AuBr32Ca16Cs15I16 (Cm) by r2SCAN0 => total magnetic moment 0.00 μB per formula unit
intermetallic HfZr3Cr2Mn6 (R3m) by PBEsol (remark: another spin order may be lower) => net moment 3.97 μB/formula unit
intermetallic BaLaAl6 (Pmma) by r2SCAN => net moment 0.29 μB/formula unit
PbMn2F6 (lead manganese fluoride) (P-31m) by SCAN (remark: other calculations of this phase find no net moment) => total spin moment 10.00 μB per formula unit
Co3P4 (cobalt phosphide) (C2/m) by r2SCAN+rVV10 => total spin moment 0.00 μB per formula unit
tetragonal YC2 (I4/mmm) by r2SCAN+rVV10 => magnetic moment 0.00 μB per formula unit
Hg2CdZnTe4 (mercury cadmium zinc telluride) (I-4) by r2SCAN+rVV10 => M_tot per f.u. 0.00 Bohr magnetons
intermetallic VFe4 (I4/m) by r2SCAN => total magnetic moment 7.97 μB per formula unit
intermetallic ZrTiCu2 (P4mm) by LDA => magnetic moment per formula unit 0.00 μB
SnV6O12 (tin vanadium oxide) (R-3) by r2SCAN+U (remark: the magnetic order is undecided) => total magnetic moment 10.00 μB/formula unit
F2Ga2Mg6O18Sb2Zn5 (I-4) by r2SCAN => magnetic moment per formula unit 0.00 μB
Ta3NbO6 (tantalum niobium oxide) (R-3) by r2SCAN => net magnetic moment 0.00 μB per formula unit
intermetallic Ru2Co3Ni5 (P-6m2) by PBE (remark: another spin order may be lower) => net moment 7.05 μB/formula unit
CoSnF6 (cobalt tin fluoride) (R-3) by PBEsol (remark: other calculations of this phase find no net moment) => magnetic moment per formula unit 3.00 μB
NaLuO2 (sodium lutetium oxide) (I4_1/amd) by r2SCAN+rVV10 => total magnetic moment per formula unit 0.00 μB
IrV2O7 (iridium vanadium oxide) (P2_1/c) by r2SCAN+rVV10 => M_tot per f.u. 0.00 Bohr magnetons
ClO4P2Yb (Imma) by r2SCAN (remark: the magnetic order is undecided) => magnetic moment 0.98 μB per formula unit
intermetallic Er2UCo2 (C2/c) by r2SCAN (remark: 4f moments left out) => magnetic moment 1.07 μB per formula unit
AcRh2Si2 (actinium rhodium silicide) (P2_1/c) by r2SCAN => magnetic moment 0.00 μB per formula unit
CuMn4AlSe8 (copper manganese aluminum selenide) (F-43m) by r2SCAN => net magnetic moment 16.00 μB/formula unit
CsCrWCl6 (cesium chromium tungsten chloride) (Cm) by HSE06 => total spin moment per formula unit 0.00 μB
TlTaTeO6 (P312) by r2SCAN => net magnetic moment 0.00 μB per formula unit
CuNiO2 (C2/m) by r2SCAN+rVV10 (remark: doubtful; other calculations of this phase find no net moment) => magnetic moment 1.0 μB/formula unit
Co2Ga2IrMn2Pd (P-4m2) by LDA (remark: another spin order may be lower) => total spin moment 8.92 μB/formula unit
Cu3Ga3Al (P-3m1) by r2SCAN => net moment per formula unit 0.00 μB
full-Heusler GeMnNi2 by PBEsol => net magnetic moment 3.96 μB/formula unit
CsSnVSe4 (cesium tin vanadium selenide) (P2_1) by PBE => net magnetic moment 0.00 μB per formula unit
decafluorobiphenyl (Fdd2) by r2SCAN+rVV10 => total magnetic moment 0.00 μB/formula unit
FeNi2Cu (P4/mmm) by r2SCAN => total magnetic moment 4.01 μB per formula unit
CsCrSnS4 (cesium chromium tin sulfide) (Pm) by r2SCAN+rVV10 => net magnetic moment 0.00 μB per formula unit
F7InTe (P-1) by r2SCAN+rVV10 => magnetic moment 0.00 μB per formula unit
PbHgO2 (R-3m) by r2SCAN => total spin moment per formula unit 0.00 μB